{"formula": "Nb₄ScS₈", "sg": "P6₃/mmc, No. 194", "xc": "r2SCAN", "average QTAIM charge of Sc [e]": 1.83, "average QTAIM charge of Nb [e]": 1.58, "average QTAIM charge of S [e]": -1.02}
{"formula": "Au₁₇Ba₂", "sg": "R3̄m, No. 166", "xc": "r2SCAN", "C_abs/V of a small sphere in water (400–700 nm) [μm²/μm³]": 26, "C_abs/V of a small sphere in water (700–1350 nm) [μm²/μm³]": 4.0}
{"formula": "RaPo", "sg": "Fm3̄m, No. 225", "xc": "r2SCAN+rVV10", "convex hull distance ΔE_hull [meV/atom]": 0.0, "crystal binding energy relative to isolated atoms [eV/atom]": 3.81, "theoretical density [g/cm^3]": 7.28, "ΔEf with SOC [eV/atom]": -1.666}
{"formula": "Sn₂PdMg₂", "sg": "C2/m, No. 12", "xc": "r2SCAN", "Im ε_inter at ħω = 3 eV": 16, "Im ε_inter at ħω = 5 eV": 5.4}
{"formula": "HgCdTe2", "sg": "Cm", "case": "holes", "xc": "HSE06 + SOC", "maximum power factor per unit relaxation time (PF/τ) at room temperature [×10¹⁰ W/(m K² s)]": 4.9, "maximum power factor per unit relaxation time (PF/τ) at 600 K [×10¹⁰ W/(m K² s)]": 14, "maximum power factor per unit relaxation time (PF/τ) at 900 K [×10¹⁰ W/(m K² s)]": 27}
{"formula": "Y2RhAu", "sg": "P4/mmm", "xc": "r2SCAN", "remark": "metallic, and in good metals electrons carry most of the heat", "B/G": 3.20, "longitudinal sound velocity vL [km/s]": 3.99, "speed of sound (transverse waves) [km/s]": 1.87, "average acoustic velocity [km/s]": 2.11, "θD [K]": 226, "amorphous limit of the lattice thermal conductivity [W/(m·K)]": 0.56}
{"formula": "ordered La₂AsTe₀.₅S₀.₅", "sg": "Imma, No. 74", "xc": "r2SCAN+rVV10", "5d-projected local density of states at the Fermi level per eV per lanthanum atom": 0.58, "4f-projected local density of states at the Fermi level per eV per lanthanum atom": 0.098, "4s-projected local density of states at the Fermi level per eV per arsenic atom": 0.002, "4p-projected local density of states at the Fermi level per eV per arsenic atom": 0.066, "5s-projected local density of states at the Fermi level per eV per tellurium atom": 0.002, "5p-projected local density of states at the Fermi level per eV per tellurium atom": 0.068}
{"formula": "zinc-blende Si₀.₅Ge₀.₅", "case": "Va(Si)-Va(Si) pair, compositionally ordered alloy", "xc": "r2SCAN", "remark": "v_Si–v_Si(+1) can rearrange into a lower defect; v_Si–v_Si(0) can rearrange into a lower defect; v_Si–v_Si can rearrange into a lower defect", "trap level Et − Ev (+/0) [eV]": -0.02}